| formula | space group | theory | result |
|---|---|---|---|
| hexagonal Sc₃Cu₄Si₂ | P6̄2m | r2SCAN | volume of the unit cell 138.6 Å³; number of atoms in the cell 9 |
| MgNi2B2 | I4/mmm | PBEsol | volume of the unit cell (10 atoms) 97.24 Å³ |
| α-Ga2O3 | R-3c | SevenNet-0 (machine-learned potential) | volume of the unit cell (hexagonal axes) 301.6 Å³; number of formula units Z 6 |
| trigonal SrMgAu₂Ga₂ | P3̄m1 | r2SCAN | volume of the unit cell 128.5 Å³; number of formula units Z 1 |
| NbN | R3m | optB88-vdW | volume of the unit cell (hexagonal axes) 130.8 Å³; number of formula units Z 6; volume per atom 10.90 Å³ |
| spinel CdIn2Se4 | Fd-3m | r2SCAN+rVV10 | volume of the unit cell 1476 Å³; number of formula units Z 8 |
| rhombohedral CsScSSe | R3m | LDA | volume of the unit cell (hexagonal axes) 307.1 Å³; number of formula units Z 3; volume per atom 25.59 Å³ |
| cubic AlN | Fm3̄m | PET-MAD-S 1.6 (machine-learned potential) | volume of the unit cell (Z = 4) 65.88 Å³ |
| TiSiO4 | P321 | rigid-ion Morse (force field) | volume of the unit cell 226.1 Å³; number of atoms in the cell 12; volume per atom 18.84 Å³ |
| tetragonal Ba₂HfSe₄ | I4/mmm | PBEsol | volume of the unit cell 421.8 Å³; number of formula units Z 2 |
| orthorhombic BaAg₂GeSe₄ | I222 | r2SCAN+rVV10 | volume of the unit cell 421.8 Å³; number of atoms in the cell 16 |
| triclinic Ta₂SnSi₃C₆ | P1 | HSEsol | volume of the unit cell 150.4 Å³; number of formula units Z 1 |
| orthorhombic ErCoSi | Pnma | r2SCAN | volume of the unit cell 194.5 Å³; number of atoms in the cell 12 |
| orthorhombic Zr₃AlP | Cmcm | HSEsol | volume of the unit cell 400.5 Å³; number of atoms in the cell 20 |
| Cs2SrMnI4Br2 | I4/mmm | MACE-MPA-0 (machine-learned potential) | volume of the unit cell 873.2 Å³; number of atoms in the cell 20; volume per atom 43.66 Å³ |
| monoclinic Hg₄S₃Se | C2/m | SevenNet-l3i5 (machine-learned potential) | volume of the unit cell 359.3 Å³; number of formula units Z 2 |